DFT results

Task: estimate the r2SCAN meta-GGA result for Rb2CaF2I2 (I4/mmm, tetragonal).
Answer: conventional cell volume 412.6 Å³ and number of formula units Z 2

Task: estimate the r2SCAN meta-GGA result for CSi3 (P-4m2).
Answer: unit cell volume (Z = 1) 58.74 Å³

Q: What does r2SCAN meta-GGA give for Ca2Mg2PAsI2 (P2/m, monoclinic)?
A: The volume of the conventional unit cell is 225.1 Å³, the number of atoms in the cell is 8 and the volume per atom is 28.14 Å³.

Task: estimate the HSE06 hybrid DFT result for SnB2ZrS3O3 (P1, triclinic).
Answer: unit cell volume 182.6 Å³ and number of atoms in the cell 10

Q: What does DFT (PBEsol) give for Ti2V10W3Ag5 (P4/mmm, tetragonal)?
A: The unit cell volume (Z = 1) is 292.6 Å³.

Q: What does r2SCAN meta-GGA give for Sr2Mn2AsP2H (Cmcm)?
A: The conventional cell volume (Z = 4) is 687.7 Å³ and the volume per atom is 21.49 Å³.

Q: What does DFT (PBEsol) give for Cu2B2STe2Se (C2, monoclinic)?
A: The volume of the conventional unit cell is 286.6 Å³, the number of formula units Z is 2 and the volume per atom is 17.91 Å³.

Q: What does r2SCAN meta-GGA give for LiAu2Sb2 (I4/mmm, tetragonal)?
A: The volume of the conventional unit cell (Z = 2) is 250.4 Å³.

Task: estimate the PET-MAD-S 1.6 (machine-learned potential) result for BaRaPb2F8 (P4/mmm, tetragonal).
Answer: unit-cell volume (12 atoms) 228.6 Å³

Q: What does HSE06 hybrid DFT give for K2CdSiSe4 (I-42m, tetragonal)?
A: The cell volume V is 518.2 Å³, the number of atoms in the cell is 16 and the volume per atom is 32.38 Å³.

Task: estimate the r2SCAN meta-GGA result for Pt3Se2 (R32, rhombohedral).
Answer: unit cell volume (hexagonal axes, 15 atoms) 282.3 Å³

Task: estimate the HSEsol result for Mg2CdSe3 (Cmc2_1, orthorhombic).
Answer: cell volume V 636.7 Å³, number of atoms in the cell 24 and volume per atom 26.53 Å³

Task: estimate the r2SCAN meta-GGA result for LiMn2Si (F-43m).
Answer: unit cell volume (16 atoms) 202.6 Å³

Task: estimate the r2SCAN meta-GGA result for HfTi3N4 (Cmmm, orthorhombic).
Answer: unit-cell volume 161.1 Å³ and number of atoms in the cell 16

Task: estimate the r2SCAN meta-GGA result for Ir4NiAu (P4/mmm).
Answer: cell volume 85.13 Å³ and number of atoms in the cell 6

Q: What does MACE-MPA-0 (machine-learned potential) give for MnSnN2 (C2/m)?
A: The unit-cell volume (8 atoms) is 96.10 Å³.

Q: What does HSE06 hybrid DFT give for RbKTl2BrCl3 (Pm, monoclinic)?
A: The unit-cell volume (8 atoms) is 285.8 Å³.

Task: estimate the r2SCAN meta-GGA result for TiMn3Co4 (Im-3m) (remark: doubtful).
Answer: cell volume 192.2 Å³, number of formula units Z 2 and volume per atom 12.01 Å³

Q: What does DFT (PBEsol) give for HfTiPt2Cu2In2 (I-4, tetragonal)?
A: The unit cell volume is 533.8 Å³ and the number of formula units Z is 4.

Task: estimate the HSE06 hybrid DFT result for BaLi2HfSe4 (I-42m, tetragonal).
Answer: unit cell volume 434.7 Å³ and number of atoms in the cell 16

Task: estimate the DFT (PBEsol) result for TiHfCN (R3m, rhombohedral).
Answer: unit cell volume (hexagonal axes) 129.1 Å³, number of atoms in the cell 12 and volume per atom 10.76 Å³

Q: What does PET-MAD-S 1.6 (machine-learned potential) give for stannite Cu2ZnSnSe4?
A: The unit cell volume (Z = 2) is 370.8 Å³ and the volume per atom is 23.18 Å³.

Task: estimate the r2SCAN meta-GGA result for beta-SeCl4.
Answer: conventional cell volume (Z = 16) 2302 Å³ and volume per atom 28.78 Å³

Q: What does PET-OMAD-S (machine-learned potential) give for SrMg2SnSi (I4mm)?
A: The unit cell volume (Z = 2) is 246.1 Å³.

Q: What does r2SCAN+rVV10 give for Hg2MoO4·H2O (P1, triclinic)?
A: The unit cell volume is 145.0 Å³ and the number of formula units Z is 1.

Task: estimate the DFT (PBEsol) result for Mo2ZrTiN4 (Pmm2).
Answer: unit cell volume 81.65 Å³ and number of atoms in the cell 8

Task: estimate the DFT (PBEsol) result for BaPtPdIn2 (P4/nmm, tetragonal).
Answer: unit cell volume 238.8 Å³ and number of formula units Z 2

Q: What does DFT-LDA give for TaAl5 (Cm, monoclinic)?
A: The unit cell volume (12 atoms) is 188.6 Å³.

Q: What does SevenNet-l3i5+D3(BJ) (machine-learned potential) give for LuScO3 (P6_3/mmc, hexagonal)?
A: The volume of the unit cell is 130.3 Å³ and the number of formula units Z is 2.

Task: estimate the MACE-MPA-0 (machine-learned potential) result for Nb3Co2Cu (P4/mmm, tetragonal).
Answer: volume of the unit cell 87.43 Å³ and number of formula units Z 1

Task: estimate the r2SCAN meta-GGA result for KClF2 (R-3m, rhombohedral).
Answer: cell volume (hexagonal axes) 274.3 Å³, number of atoms in the cell 12 and volume per atom 22.86 Å³

Q: What does r2SCAN meta-GGA give for RbReO4 (I-4, tetragonal)?
A: The unit-cell volume is 216.0 Å³, the number of atoms in the cell is 12 and the volume per atom is 18.00 Å³.